Simulation summary

| crystal | symmetry | method | cohesive energy correction ΔE_coh from AFQMC [eV/atom] |
|---|---|---|---|
| half-Heusler ZnLiAs | No. 216 | AFQMC on cohesion (against r²SCAN) | -0.01 |